Computed values

| Formula | Space group | Functional | Cell volume [Å³] | Number of formula units Z | Volume per atom [Å³] |
|---|---|---|---|---|---|
| AgRhCu3 | P2/m | DFT (PBEsol) | 130.1 | 2 | 13.01 |